Computed values

[r2SCAN+rVV10] hexagonal Re(0001)/hexagonal AlN(11-20) interface (remark: this method failed a lab check: work of separation): ideal work of separation = 2.83 J m⁻²
[r2SCAN shifted to the HSE06 gap] Zr3Au4Sn4 (I-42m): long-wavelength refractive index = 4.40, ε_∞ = 19.4, index of refraction at 589 nm = 4.87, double refraction at long wavelengths = 0.033, Δn at 589 nm = 0.604, E_onset (direct absorption, α = 1/μm) = 1.19 eV
[r2SCAN] C15 Re5 Tb12 (P-62m, hexagonal): 400–700 nm absorption cross section per volume of a sphere in water in the small-particle limit = 12 μm²/μm³, 700–1350 nm absorption cross section per volume of a sphere in water in the small-particle limit = 4.3 μm²/μm³
[r2SCAN] Cu3 Er2 K1 Se5 (Cmcm, orthorhombic) (remark: 4f levels left out): formation energy relative to the convex hull = 9 meV per atom, crystal density = 6.51 g/cm^3
[r2SCAN] H7 La1 Mg2 (P41212, tetragonal): one-dimensional r.m.s. amplitude of vibration of lanthanum atoms at 298 K = 0.073 Å, one-dimensional r.m.s. amplitude of vibration of magnesium atoms at 298 K = 0.094 Å, one-dimensional r.m.s. amplitude of vibration of hydrogen atoms at 298 K = 0.151 Å
[HSE06 + spin-orbit coupling] Be1 Cu2 Ge1 Te4 (I-4, tetragonal), electrons as charge carriers: maximum S²σ/τ at 300 K for abs(S) ≥ 100 μV/K = 5.0 ×10¹⁰ W/(m K² s)
[r2SCAN+rVV10] Al2 As1 B4 N5 (R3, rhombohedral), neutral native B interstitial (B_i), 48-atom supercell: calculated widest gap in the density of states around E_F = 1.292 eV, calculated E_LUMO − E_HOMO = 0.503 eV
[isotropic Eliashberg theory in r2SCAN] B4 Co1 Mg1 (Cmmm, orthorhombic), spin-orbit: if heavy: r2SCAN superconducting transition temperature from isotropic Eliashberg theory including any spin-orbit correction = 0.0 K
[r2SCAN] CdAl2S4 (cadmium aluminum sulfide) (I-4, tetragonal), at the lattice parameters of CdAl2Se4: lowest q = 0 optical phonon frequency ν_opt (minus sign if imaginary) = 86.75 cm^-1, average high-frequency dielectric constant = 4.399, isotropically averaged refractive index n(λ → ∞) = 2.097, birefringence (n_e − n_o) = -0.027
[r2SCAN and r2SCAN+rVV10] ordered Mg0.75Cd0.25Te (P-4m2, tetragonal): max. polar LO freq. = 288 cm^-1
[HSE03+SOC] Bi1 O2 Se1 Y1 (Cmcm, orthorhombic): orientationally averaged effective hole mass (harmonic average) = 0.574 m0, ΔE_mix vs. I4/mmm Bi2O2Se and I4/mmm Y2O2Se = 10.01 meV per atom
[r2SCAN] Mg3CdO4 (Pmmm), at 300 K: a-axis lattice thermal conductivity of a single 100 nm grain = 7.7 W/mK, grain-interior phonon thermal conductivity parallel to b at 100 nm grain size = 5.0 W/mK, c-axis κ_ph within one 100 nm crystallite = 3.8 W/mK
[r2SCAN] Co2MoAl (P4/mmm): net magnetic moment μ = 0.00 μB/atom
[r2SCAN+rVV10] Ra2CdO3 (Pnma): calculated bandgap = 2.09 eV
[PBEsol] YAuAgAl (F-43m): bulk modulus B = 105 GPa
[r2SCAN+rVV10] Ba3AlS4Cl (Pnma), at 300 K: median phonon MFP for thermal transport = 22 nm, median heat-carrier speed = 2.1 km/s, median heat-carrier lifetime = 9.0 ps
[MACE-MPA-0 (machine-learned potential)] Y8Ge5Sn (I-4), As substituting for Ge (site 1 of 2), 1 in 10: substitutional energy = -1.13 eV
[r2SCAN] CaCd2O3 (P-3m1): V/N = 13.4 Å³/atom
[r2SCAN+rVV10] C13H15ClN2O (P21): EFG V_zz (O) = 16.0 ×10²¹ V/m², EFG asymmetry parameter η at the O site = 0.85, absolute value of eQV_zz/h at the oxygen nucleus = 9.91 MHz, highest O NQR frequency = 2.68 MHz, EFG V_zz (Cl) = 34.8 ×10²¹ V/m², EFG asymmetry parameter η at the Cl site = 0.09
[r2SCAN+U] Cr2 Ni1 O24 P6 Ti3 (P1, triclinic): average net Bader charge per Ni atom = 1.47 e, average net Bader charge per Cr atom = 1.60 e, average net Bader charge per Ti atom = 2.48 e, average net Bader charge per P atom = 3.90 e, average net Bader charge per O atom = -1.48 e
[r2SCAN] Bi1 Co2 Sb1 Ti2 (Pm, monoclinic): formation energy relative to the convex hull = 2 meV per atom, atomization energy per atom = 4.40 eV per atom, crystal density = 8.71 g/cm^3, E_form (SOC) = -0.439 eV per atom
[the study of adsorption in HSE06+D4 (starting from r2SCAN+rVV10's structures)] KTaCl6 (potassium hexachlorotantalate(V)) (R-3, rhombohedral), (11-20) slab: adsorption energy E_ads of CO calculated using HSE06 with the D4 dispersion correction = -0.17 eV
[r2SCAN] As1 Ca2 Ge3 Ir4 (P-4m2, tetragonal): reflectivity at 450 nm = 46 %, reflectivity at 550 nm = 56 %, reflectivity at 633 nm = 59 %, reflectivity at 650 nm = 59 %
[r2SCAN with HSE06 band edges] B1 Na2 O3 Rb1 (Pmmn, orthorhombic), Mg atom occupying a Na lattice site (Mg_Na), growth conditions giving the lowest defect formation energy (remark: further charges may be stable): energy of formation for net charge +1 with the electron chemical potential at the VBM = -2.43 eV
[r2SCAN+rVV10] I6 Rb1 Ta1 (F-43m, cubic): average electron effective mass = 0.94 m0
[r2SCAN] YBO2Se (Cmc21): formation energy relative to the convex hull = 0.0 meV per atom, atomization energy per atom = 6.42 eV per atom, crystal density = 3.60 g/cm^3
[RPA@r2SCAN] BeTe (beryllium telluride) (Fm-3m, cubic): energy relative to zinc blende = 606.1 meV per atom
[r2SCAN] LaCuGe (I41md): 400–700 nm absorption cross section per volume of a sphere in water in the small-particle limit = 16 μm²/μm³, 700–1350 nm absorption cross section per volume of a sphere in water in the small-particle limit = 6.2 μm²/μm³
[r2SCAN] Al2 Cr1 Ga1 S6 (C2/c, monoclinic): volume magnetization μ_0M = 0.18 T
[r2SCAN] In3 N1 O3 (R-3m, rhombohedral), T = 300 K: phonon frequency below which 50% of the heat is carried for a grain size of 100 nm = 76 cm^-1, phonon frequency below which 90% of the heat is carried for a grain size of 100 nm = 180 cm^-1
[r2SCAN+U] Al1 Co1 La2 O6 (R-3, rhombohedral): heat of formation = -3.13 eV per atom
[r2SCAN] Ca2Pd4GeAs3 (P-4m2): interband ε_2 at 3 eV = 5.5, interband ε_2 at 5 eV = 6.5